Computed values

L12 CuAu<sub>3</sub>; r²SCAN; scattering efficiency of the most intense Raman band: 0 ×10⁻⁹ per cm per sr; sum of the scattering efficiencies of all Raman lines: 0 ×10⁻⁹ per cm per sr